Computed values

InAlSe$_3$ (P6$_1$, no. 169) by r2SCAN+rVV10 → unit-cell volume 797.1 Å³, number of atoms in the cell 30, volume per atom 26.57 Å³
SrPbF$_6$ (R$\bar{3}$, no. 148) by r2SCAN meta-GGA → unit-cell volume (hexagonal axes) 325.0 Å³, number of atoms in the cell 24, volume per atom 13.54 Å³
K$_2$BaS$_2$ (I4/mmm, no. 139) by r2SCAN meta-GGA → unit-cell volume (Z = 2) 299.0 Å³, volume per atom 29.90 Å³
AlRuPdIn (F-43m) by PET-OMat-S (machine-learned potential) → unit-cell volume (16 atoms) 251.6 Å³
MgLi$_2$SnS$_4$ (I$\bar{4}$2m, no. 121) by PBEsol+D3(BJ) → unit-cell volume 339.5 Å³, number of formula units Z 2, volume per atom 21.22 Å³
V2Te (I4/mmm) by AM05 → unit-cell volume 93.26 Å³, number of atoms in the cell 6
CsRbAu2 (Fm-3m) by r2SCAN meta-GGA → unit-cell volume 594.6 Å³, number of atoms in the cell 16, volume per atom 37.16 Å³
Ta$_3$VS$_{10}$ (Cm, no. 8) by PET-MAD-S 1.6 (machine-learned potential) → unit-cell volume 708.1 Å³, number of formula units Z 2